Computed values

Ge<sub>3</sub>O<sub>8</sub>Zn<sub>2</sub> in P4<sub>3</sub>32, n-type conduction by HSE06+SOC => thermopower at 300 K for a doping level of 1e+18 cm⁻³ -340 uV/K, thermopower at 300 K for a doping level of 1e+19 cm⁻³ -157 uV/K, thermopower at 300 K for a doping level of 1e+20 cm⁻³ -42 uV/K
AlCu<sub>2</sub>Nb in P4mm by DFT-PBEsol => softest optical mode frequency at q = 0 (negative if unstable) 141.1 cm⁻¹, phonon-limited basal-plane resistivity at 300 K 10.28 μΩ cm, ρ<sub>ph</sub>(300 K) along c 12.46 μΩ cm, electron-phonon coupling constant λ 0.226, electron mean free path at 300 K 12.07 nm
ordered MgSbS<sub>2</sub>Br<sub>0.5</sub>Cl<sub>0.5</sub> in Cm by SCAN (remark: doubtful) => electron effective mass 0.44 mₑ
Bi<sub>2</sub>BrO<sub>4</sub>Pr in P4/mmm, n-type conduction by r2SCAN+SOC => peak τ-scaled power factor σS²/τ at 300 K 2.5 ×10¹⁰ W/(m K² s), peak τ-scaled power factor σS²/τ at 600 K 6.9 ×10¹⁰ W/(m K² s), peak τ-scaled power factor σS²/τ at 900 K 12 ×10¹⁰ W/(m K² s)